Computed values

Within r²SCAN0, Al2Mo3O12 (P21/c) is found to have a unit cell volume of 2011 Å³ and a number of formula units Z of 8. tetragonal CuInSnS4 (I-4) was studied in DFT (r2SCAN), where its unit cell volume (Z = 2) equals 332.6 Å³. orthorhombic Cd2Pb3S3Se2 (Imm2) was studied in HSEsol, where its cell volume V (Z = 2) equals 635.3 Å³. orthorhombic KAu3GeS4 (Pbca) was studied in DFT (r2SCAN), where its volume of the unit cell equals 1857 Å³, its number of formula units Z equals 8 and its volume per atom equals 25.79 Å³. Within r²SCAN+D3(BJ), monoclinic TaMoS4 (C2/m) is found to have a volume of the unit cell of 448.3 Å³ and a number of atoms in the cell of 24. Within mBEEF, HfGeO4 (I-4m2) is found to have a unit cell volume of 145.4 Å³ and a number of formula units Z of 2. cubic CsAgMnF6 (F-43m) was studied in r²SCAN+U, where its volume of the unit cell (36 atoms) equals 624.2 Å³ and its volume per atom equals 17.34 Å³. Within DFT (PBEsol), rhombohedral Fe3Co3O8 (R-3m) is found to have a unit cell volume (hexagonal axes) of 401.8 Å³, a number of formula units Z of 3 and a volume per atom of 9.566 Å³.